{"formula": "Ga3 La2", "sg": "Cmcm", "xc": "DFT (r2SCAN)", "remark": "metallic, and in good metals electrons carry most of the heat", "Pugh's ratio B/G": 1.53, "speed of longitudinal sound waves [km/s]": 4.19, "shear-wave speed cs [km/s]": 2.47, "average elastic wave velocity vm [km/s]": 2.74, "Debye temp. [K]": 277, "lower limit of lattice thermal conductivity [W/(m·K)]": 0.58}
{"formula": "B1 Cl20 Cs3 Zr7", "sg": "R-3c", "xc": "r2SCAN+rVV10", "Pugh's ratio B/G": 1.48, "speed of longitudinal sound waves [km/s]": 3.49, "shear-wave speed cs [km/s]": 2.08, "average elastic wave velocity vm [km/s]": 2.30, "Debye temp. [K]": 232, "lower limit of lattice thermal conductivity [W/(m·K)]": 0.49}
{"formula": "VCrCoPt", "sg": "Pmmm", "xc": "DFT (r2SCAN)", "remark": "metallic, and in good metals electrons carry most of the heat", "Pugh's ratio B/G": 1.68, "speed of longitudinal sound waves [km/s]": 4.79, "shear-wave speed cs [km/s]": 2.76, "average elastic wave velocity vm [km/s]": 3.06, "Debye temp. [K]": 384, "lower limit of lattice thermal conductivity [W/(m·K)]": 1.0}
{"formula": "NaCl-type RuH", "xc": "DFT (r2SCAN)", "remark": "metallic, and in good metals electrons carry most of the heat", "Pugh's ratio B/G": 1.67, "speed of longitudinal sound waves [km/s]": 7.03, "shear-wave speed cs [km/s]": 4.06, "average elastic wave velocity vm [km/s]": 4.50, "Debye temp. [K]": 676, "lower limit of lattice thermal conductivity [W/(m·K)]": 2.1}
{"formula": "Y10NiAl3", "sg": "P63/mmc", "xc": "DFT (r2SCAN)", "remark": "metallic, and in good metals electrons carry most of the heat", "Pugh's ratio B/G": 1.85, "speed of longitudinal sound waves [km/s]": 4.58, "shear-wave speed cs [km/s]": 2.57, "average elastic wave velocity vm [km/s]": 2.86, "Debye temp. [K]": 282, "lower limit of lattice thermal conductivity [W/(m·K)]": 0.59}
{"formula": "Ag2 F8 Pd1 Sn1", "sg": "P-1", "xc": "DFT (r2SCAN)", "Pugh's ratio B/G": 4.00, "speed of longitudinal sound waves [km/s]": 2.84, "shear-wave speed cs [km/s]": 1.23, "average elastic wave velocity vm [km/s]": 1.39, "Debye temp. [K]": 167, "lower limit of lattice thermal conductivity [W/(m·K)]": 0.48}
{"formula": "As2 Se3", "sg": "R-3m", "xc": "r2SCAN+rVV10", "Pugh's ratio B/G": 1.54, "speed of longitudinal sound waves [km/s]": 3.67, "shear-wave speed cs [km/s]": 2.17, "average elastic wave velocity vm [km/s]": 2.40, "Debye temp. [K]": 251, "lower limit of lattice thermal conductivity [W/(m·K)]": 0.55, "measured": "As2 Se3 (amorphous): longitudinal speed of sound 2.25 km/s, transverse speed of sound 1.29 km/s (290 K), Debye temperature 350 K (calorimetric, glass, from Cp-T curves up to Tg, ±50 K, heat capacity curves)"}
{"formula": "As2 Ga1 Li1 Rb2", "sg": "Ibam", "xc": "r2SCAN+rVV10", "Pugh's ratio B/G": 1.68, "speed of longitudinal sound waves [km/s]": 3.35, "shear-wave speed cs [km/s]": 1.93, "average elastic wave velocity vm [km/s]": 2.14, "Debye temp. [K]": 214, "lower limit of lattice thermal conductivity [W/(m·K)]": 0.45}
{"formula": "Au6 Mg1 Mn1", "sg": "C2/m", "xc": "DFT (r2SCAN)", "remark": "metallic, and in good metals electrons carry most of the heat", "Pugh's ratio B/G": 4.19, "speed of longitudinal sound waves [km/s]": 3.38, "shear-wave speed cs [km/s]": 1.44, "average elastic wave velocity vm [km/s]": 1.63, "Debye temp. [K]": 188, "lower limit of lattice thermal conductivity [W/(m·K)]": 0.52}
{"formula": "Co1 Ni2 Rh1 Sc4", "sg": "R-3m", "xc": "DFT (r2SCAN)", "remark": "metallic, and in good metals electrons carry most of the heat", "Pugh's ratio B/G": 1.93, "speed of longitudinal sound waves [km/s]": 5.59, "shear-wave speed cs [km/s]": 3.09, "average elastic wave velocity vm [km/s]": 3.45, "Debye temp. [K]": 407, "lower limit of lattice thermal conductivity [W/(m·K)]": 1.0}
{"formula": "LaHfO2N", "sg": "I212121", "xc": "DFT (r2SCAN)", "Pugh's ratio B/G": 1.86, "speed of longitudinal sound waves [km/s]": 6.06, "shear-wave speed cs [km/s]": 3.39, "average elastic wave velocity vm [km/s]": 3.77, "Debye temp. [K]": 467, "lower limit of lattice thermal conductivity [W/(m·K)]": 1.2}
{"formula": "Pd5SbTe", "sg": "P4/mmm", "xc": "DFT (r2SCAN)", "remark": "metallic, and in good metals electrons carry most of the heat", "Pugh's ratio B/G": 5.47, "speed of longitudinal sound waves [km/s]": 3.97, "shear-wave speed cs [km/s]": 1.52, "average elastic wave velocity vm [km/s]": 1.72, "Debye temp. [K]": 196, "lower limit of lattice thermal conductivity [W/(m·K)]": 0.57}
{"formula": "La1 Pt1 Y1", "sg": "P4/nmm", "xc": "DFT (r2SCAN)", "remark": "metallic, and in good metals electrons carry most of the heat", "Pugh's ratio B/G": 6.44, "speed of longitudinal sound waves [km/s]": 3.07, "shear-wave speed cs [km/s]": 1.10, "average elastic wave velocity vm [km/s]": 1.25, "Debye temp. [K]": 123, "lower limit of lattice thermal conductivity [W/(m·K)]": 0.32}
{"formula": "ZrF4·3H2O", "sg": "P-1", "xc": "r2SCAN+rVV10", "Pugh's ratio B/G": 2.11, "speed of longitudinal sound waves [km/s]": 4.68, "shear-wave speed cs [km/s]": 2.52, "average elastic wave velocity vm [km/s]": 2.81, "Debye temp. [K]": 404, "lower limit of lattice thermal conductivity [W/(m·K)]": 1.3}
{"formula": "Ca2Zn3In", "sg": "Cm", "xc": "DFT (r2SCAN)", "remark": "metallic, and in good metals electrons carry most of the heat", "Pugh's ratio B/G": 1.63, "speed of longitudinal sound waves [km/s]": 4.29, "shear-wave speed cs [km/s]": 2.49, "average elastic wave velocity vm [km/s]": 2.77, "Debye temp. [K]": 293, "lower limit of lattice thermal conductivity [W/(m·K)]": 0.65}
{"formula": "Ni1 Pt1 Sn2 Zn3", "sg": "P6_3/mmc", "xc": "DFT (r2SCAN)", "remark": "metallic, and in good metals electrons carry most of the heat", "Pugh's ratio B/G": 2.51, "speed of longitudinal sound waves [km/s]": 4.35, "shear-wave speed cs [km/s]": 2.22, "average elastic wave velocity vm [km/s]": 2.49, "Debye temp. [K]": 288, "lower limit of lattice thermal conductivity [W/(m·K)]": 0.74}
{"formula": "Hf4 In1 Zr3", "sg": "Immm", "xc": "DFT (r2SCAN)", "remark": "metallic, and in good metals electrons carry most of the heat", "Pugh's ratio B/G": 2.26, "speed of longitudinal sound waves [km/s]": 4.01, "shear-wave speed cs [km/s]": 2.11, "average elastic wave velocity vm [km/s]": 2.36, "Debye temp. [K]": 249, "lower limit of lattice thermal conductivity [W/(m·K)]": 0.57}
{"formula": "CrSbO4", "sg": "I-4m2", "xc": "r2SCAN+U", "Pugh's ratio B/G": 2.08, "speed of longitudinal sound waves [km/s]": 7.07, "shear-wave speed cs [km/s]": 3.82, "average elastic wave velocity vm [km/s]": 4.27, "Debye temp. [K]": 554, "lower limit of lattice thermal conductivity [W/(m·K)]": 1.6}
{"formula": "Li(XeF2)3(AsF6)", "sg": "P21", "xc": "r2SCAN+rVV10", "Pugh's ratio B/G": 2.04, "speed of longitudinal sound waves [km/s]": 2.46, "shear-wave speed cs [km/s]": 1.34, "average elastic wave velocity vm [km/s]": 1.49, "Debye temp. [K]": 172, "lower limit of lattice thermal conductivity [W/(m·K)]": 0.43}
{"formula": "La3 N6 Ti2", "sg": "I4/mmm", "xc": "DFT (r2SCAN)", "remark": "metallic, and in good metals electrons carry most of the heat", "Pugh's ratio B/G": 2.09, "speed of longitudinal sound waves [km/s]": 6.56, "shear-wave speed cs [km/s]": 3.55, "average elastic wave velocity vm [km/s]": 3.96, "Debye temp. [K]": 483, "lower limit of lattice thermal conductivity [W/(m·K)]": 1.3}
{"formula": "C8H12FeKN8", "sg": "C2/c", "xc": "r2SCAN+rVV10", "Pugh's ratio B/G": 1.69, "speed of longitudinal sound waves [km/s]": 4.08, "shear-wave speed cs [km/s]": 2.34, "average elastic wave velocity vm [km/s]": 2.60, "Debye temp. [K]": 348, "lower limit of lattice thermal conductivity [W/(m·K)]": 0.98}
{"formula": "O12 P3 V2", "sg": "P2_1/c", "xc": "r2SCAN+U", "Pugh's ratio B/G": 1.15, "speed of longitudinal sound waves [km/s]": 6.66, "shear-wave speed cs [km/s]": 4.22, "average elastic wave velocity vm [km/s]": 4.65, "Debye temp. [K]": 604, "lower limit of lattice thermal conductivity [W/(m·K)]": 1.6}
{"formula": "Ba1 Pd1 Sn2", "sg": "Cmcm", "xc": "DFT (r2SCAN)", "remark": "metallic, and in good metals electrons carry most of the heat", "Pugh's ratio B/G": 2.09, "speed of longitudinal sound waves [km/s]": 3.66, "shear-wave speed cs [km/s]": 1.98, "average elastic wave velocity vm [km/s]": 2.20, "Debye temp. [K]": 216, "lower limit of lattice thermal conductivity [W/(m·K)]": 0.46}
{"formula": "Bi2 C1 Sc6", "sg": "Fm-3m", "xc": "DFT (r2SCAN)", "remark": "metallic, and in good metals electrons carry most of the heat", "Pugh's ratio B/G": 2.27, "speed of longitudinal sound waves [km/s]": 4.42, "shear-wave speed cs [km/s]": 2.33, "average elastic wave velocity vm [km/s]": 2.60, "Debye temp. [K]": 280, "lower limit of lattice thermal conductivity [W/(m·K)]": 0.66}